First-principles data

PBEsol+DMFT gives CuClI (No. 2) (+0.75% strain applied along the [100] axis) a Sommerfeld constant of 2.616 mJ/(mol K²).
PBEsol+DMFT predicts that RuTi2 (No. 139) has a Sommerfeld constant of 8.319 mJ/(mol K²).
PBEsol+DMFT predicts that BaLaNi2P2 (No. 164) has a Sommerfeld constant of 6.846 mJ/(mol K²).
PBEsol+DMFT gives CoPdNi4 (No. 156) (uniaxial ε_[11-20] = +2.4%, ε⊥ = 0) a Sommerfeld constant of 127.86 mJ/(mol K²).